Formula, Case, Method, Average DOS within approximately ±0.2 eV of the Fermi level [states/eV per atom]
Al₂GeI₂, "nanosheet, two monolayers in the same orientation, iodine above iodine", r2SCAN+D3(BJ), 0.185